Computed values

Compound, Symmetry, Method, Result
BrCN, "Pmmn, No. 59", SevenNet-l3i5+D3(BJ) (machine-learned potential), conventional cell volume 128.0 Å³; number of formula units Z 2
La2MoO6, "I-42m, No. 121", HSE, conventional cell volume (Z = 2) 296.8 Å³; volume per atom 16.49 Å³
Ni2Pt3Ru, "P3m1, No. 156", rMS-RPBEl, conventional cell volume (6 atoms) 81.70 Å³
CdSnO3, R3c, HSE, "conventional cell volume (hexagonal axes, Z = 6) 370.3 Å³"
Au6MgPd, "I4/mmm, No. 139", HSE, conventional cell volume (16 atoms) 273.7 Å³
MgNiP, "I4/mmm, No. 139", r²SCAN, conventional cell volume 167.4 Å³; number of formula units Z 4
AuPd2PtZn4, "Pmmm, No. 47", GGA-PBEsol, conventional cell volume 113.5 Å³; number of formula units Z 1
AlCuNi, "P4mm, No. 99", HSE, conventional cell volume 72.73 Å³; number of formula units Z 2; volume per atom 12.12 Å³